{"compound": "rhombohedral Al7Cu8BO16", "space_group": "R-3m, #166", "method": "B3LYP", "total spin moment [μB per formula unit]": 0.00}
{"compound": "PbPoSe3", "space_group": "R3m", "method": "r2SCAN+rVV10", "total spin moment [μB per formula unit]": 0.00}
{"compound": "hexagonal Sn2Ta7NaC6", "space_group": "P-6m2, #187", "method": "r2SCAN", "total spin moment [μB per formula unit]": 0.00}
{"compound": "tetragonal Cd3Ca2Se5", "space_group": "I-4m2, #119", "method": "r2SCAN+rVV10", "total spin moment [μB per formula unit]": 0.00}
{"compound": "tetragonal SnZnNa2S4", "space_group": "I-4, #82", "method": "r2SCAN", "total spin moment [μB per formula unit]": 0.00}
{"compound": "Ga7Al4As11", "space_group": "P3m1", "method": "r2SCAN", "total spin moment [μB per formula unit]": 0.00}
{"compound": "gamma-manganese dioxide", "space_group": "C2/m, #12", "method": "PBEsol+U", "remark": "not the ground state", "total spin moment [μB per formula unit]": 3.0}
{"compound": "orthorhombic LaOS", "space_group": "Cmce, #64", "method": "r2SCAN", "total spin moment [μB per formula unit]": 0.00}
{"compound": "rhombohedral Ge2Po2Te3", "space_group": "R-3m, #166", "method": "r2SCAN+D4", "total spin moment [μB per formula unit]": 0.00}
{"compound": "monoclinic V2TiHfO8", "space_group": "Pm, #6", "method": "LDA", "remark": "another spin order may be lower", "total spin moment [μB per formula unit]": 2.00}
{"compound": "monoclinic Li10Ca3O11B2", "space_group": "C2/m, #12", "method": "r2SCAN", "total spin moment [μB per formula unit]": 0.00}
{"compound": "FeCrO3", "space_group": "P21/c", "method": "r2SCAN+U", "total spin moment [μB per formula unit]": 0.00}
{"compound": "alpha-manganese(II) selenide", "method": "r2SCAN+rVV10", "total spin moment [μB per formula unit]": 0.00}
{"compound": "orthorhombic Al2Ca5Sb6", "space_group": "Pbam, #55", "method": "r2SCAN+rVV10", "total spin moment [μB per formula unit]": 0.00}
{"compound": "hexagonal Al3Ca2Si", "space_group": "P6/mmm, #191", "method": "r2SCAN", "total spin moment [μB per formula unit]": 0.00}
{"compound": "MoV3O8", "space_group": "C2/m", "method": "BLYP", "remark": "another spin order may be lower", "total spin moment [μB per formula unit]": 4.69}
{"compound": "hexagonal Cd4Se3S", "space_group": "P63mc, #186", "method": "r2SCAN", "total spin moment [μB per formula unit]": 0.00}
{"compound": "KCu2TaS4", "space_group": "Ama2", "method": "r2SCAN", "total spin moment [μB per formula unit]": 0.00}
{"compound": "orthorhombic ZnMgSb4", "space_group": "F222, #22", "method": "r2SCAN+rVV10", "total spin moment [μB per formula unit]": 0.00}
{"compound": "orthorhombic Sn2NiCo", "space_group": "Pmma, #51", "method": "r2SCAN", "remark": "another spin order may be lower", "total spin moment [μB per formula unit]": 1.09}
{"compound": "Y2V2O7", "space_group": "Fd-3m", "method": "PBE+U", "total spin moment [μB per formula unit]": 2.00}
{"compound": "pyrochlore TaTlO3", "method": "PBEsol", "total spin moment [μB per formula unit]": 0.00}
{"compound": "Rb3BiF6", "space_group": "I4/m", "method": "r2SCAN", "total spin moment [μB per formula unit]": 0.00}
{"compound": "monoclinic Zn23AgO24", "space_group": "C2/m, #12", "method": "r2SCANh", "remark": "the magnetic order is undecided", "total spin moment [μB per formula unit]": 1.00}